Calculated properties

OFR2 gives Mo6PtGa (Pm-3) a volume of the unit cell (8 atoms) of 121.1 Å³.
r2SCAN+rVV10 gives NiCrO3 (R-3) a volume of the unit cell (hexagonal axes) of 279.0 Å³ and a number of atoms in the cell of 30.
r2SCAN+rVV10 predicts that Pu2Cl8F (P-1) has a cell volume (11 atoms) of 275.4 Å³ and a volume per atom of 25.04 Å³.
DFT-r2SCAN gives K2LaTlI6 (R3) a volume of the conventional unit cell (hexagonal axes) of 1491 Å³ and a number of atoms in the cell of 30.
DFT-r2SCAN gives SrCa4Si2 (P21/m) a volume of the unit cell (28 atoms) of 876.7 Å³ and a volume per atom of 31.31 Å³.
HSE06+D3(BJ) predicts that Hf4ZrS9Te (P3m1) has a cell volume (15 atoms) of 328.8 Å³.
rVV10 predicts that HfSnS2Te2 (P3m1) has a cell volume of 164.5 Å³ and a number of atoms in the cell of 6.
DFT-r2SCAN gives Ti2Si (P4/nmm) a cell volume of 93.98 Å³, a number of atoms in the cell of 6 and a volume per atom of 15.66 Å³.
PET-OMat-S (machine-learned potential) predicts that InGa3AlSb5 (Cm) has a unit cell volume of 625.7 Å³ and a number of formula units Z of 2.
DFT (LDA) predicts that Sc2C (P-3m1) has a volume of the conventional unit cell (3 atoms) of 51.02 Å³.
DFT-r2SCAN predicts that YFe2C2 (Fddd) has a unit cell volume of 442.4 Å³ and a number of atoms in the cell of 40.
SevenNet-l3i5 (machine-learned potential) predicts that ZrMn2Co2Cu (Imm2) (remark: not the ground state) has a cell volume (12 atoms) of 156.6 Å³ and a volume per atom of 13.05 Å³.
DFT-r2SCAN gives rock-salt thorium monosulfide a unit cell volume (Z = 4) of 187.4 Å³.
HSEsol predicts that AgScTe2 (R-3m) has a unit cell volume (hexagonal axes) of 311.0 Å³, a number of atoms in the cell of 12 and a volume per atom of 25.92 Å³.
DFT-HSE06 predicts that Ta4MoW5 (P4/mmm) has a cell volume V (10 atoms) of 165.0 Å³.
DFT-r2SCAN gives EuSn22WO48 (Cmm2) a volume of the unit cell of 1768 Å³ and a number of atoms in the cell of 144.